| compound | space group | functional | result |
|---|---|---|---|
| Cs4H3Br | #47 | r²SCAN+D4 | unit cell volume (Z = 1) 300.9 Å³ |
| NbRh2Cu | Fm-3m | LDA | conventional cell volume (16 atoms) 219.8 Å³ |
| ZrPdSb | #62 | r2SCAN | unit cell volume 236.5 Å³; number of atoms in the cell 12 |
| Ag2UO4 | #65 | MACE-MPA-0 (machine-learned potential) | volume of the unit cell (14 atoms) 245.7 Å³; volume per atom 17.55 Å³ |
| ordered Ba0.5Sr1.5MgSb2 | #8 | r2SCAN | volume of the unit cell (20 atoms) 712.4 Å³ |
| U2N3H | #12 | r2SCAN | unit cell volume (24 atoms) 300.5 Å³ |
| HfW3Si3Ge | Pm | PBE | unit cell volume (8 atoms) 123.0 Å³ |
| NaNi3O6 | #12 | r²SCAN+U | unit-cell volume 232.6 Å³; number of atoms in the cell 20 |
| YCl2F | #194 | r²SCAN+rVV10 | unit cell volume 168.9 Å³; number of atoms in the cell 8; volume per atom 21.11 Å³ |
| Ba2TiSnO6 | #123 | MACE-MPA-0 (machine-learned potential) | unit-cell volume (Z = 1) 138.4 Å³ |
| PtB | I41/amd | HSE06 | volume of the conventional unit cell (Z = 8) 172.5 Å³; volume per atom 10.78 Å³ |
| CaMg5Cu2 | #71 | r2SCAN | unit-cell volume 344.3 Å³; number of formula units Z 2 |
| BaRuN3 | #63 | MACE-MPA-0 (machine-learned potential) | cell volume V (20 atoms) 334.8 Å³; volume per atom 16.74 Å³ |
| Ba4Bi3HgO12 | #88 | r²SCAN+rVV10 | unit cell volume 1270 Å³; number of formula units Z 4 |
| LaYAuGe | #38 | PET-MAD-S 1.6 (machine-learned potential) | unit cell volume (Z = 2) 207.9 Å³ |
| cubic aluminum phosphide | - | GFN1-xTB (tight binding) | unit-cell volume (8 atoms) 172.0 Å³ |
| WMoGeSi3 | #38 | PBEsol | volume of the unit cell 164.6 Å³; number of formula units Z 2 |
| SrP2PtO6 | #166 | MACE-MPA-0 (machine-learned potential) | unit cell volume (hexagonal axes, 30 atoms) 391.8 Å³ |
| Si4Se7S | P3m1 | r²SCAN+D3(BJ) | unit cell volume 252.9 Å³; number of formula units Z 1 |
| Y2AuGe | #38 | PBEsol | volume of the unit cell 183.9 Å³; number of atoms in the cell 8; volume per atom 22.99 Å³ |
| ordered Sc0.125In0.375Ga0.5N | #1 | PET-MAD-S 1.6 (machine-learned potential) | unit-cell volume 212.0 Å³; number of atoms in the cell 16 |
| zinc-blende ZnS | F-43m | r2SCAN | conventional cell volume 156.4 Å³; number of atoms in the cell 8; volume per atom 19.55 Å³ |
| B1 quicklime | - | SCAN | conventional cell volume 110.7 Å³; number of formula units Z 4; volume per atom 13.84 Å³ |
| cesium bismuth telluride | #12 | HSE06 | unit cell volume 3335 Å³; number of formula units Z 8; volume per atom 37.90 Å³ |
| Mg3Ir2RhSn3 | P-62m | HSE06 | conventional cell volume (9 atoms) 159.0 Å³ |
| La4Sb3Bi | #139 | PBEsol | unit cell volume (16 atoms) 543.3 Å³; volume per atom 33.96 Å³ |
| HfWN2 | #187 | SevenNet-0 (machine-learned potential) | conventional cell volume 42.59 Å³; number of atoms in the cell 4; volume per atom 10.65 Å³ |
| Be4Te3S | P-4m2 | r²SCAN+rVV10 | unit cell volume 161.8 Å³; number of atoms in the cell 8; volume per atom 20.22 Å³ |
| AuAg2NiIn | #160 | r2SCAN | unit cell volume (hexagonal axes) 255.5 Å³; number of atoms in the cell 15; volume per atom 17.03 Å³ |
| ZrRh | Cmcm | r2SCAN | conventional cell volume (Z = 4) 144.1 Å³; volume per atom 18.01 Å³ |
| rocksalt vanadium monoxide | - | r2SCAN | volume of the conventional unit cell (Z = 4) 77.76 Å³ |
| Na2TaNbS6 | R3 | PBE | volume of the conventional unit cell (hexagonal axes) 655.6 Å³; number of formula units Z 3; volume per atom 21.85 Å³ |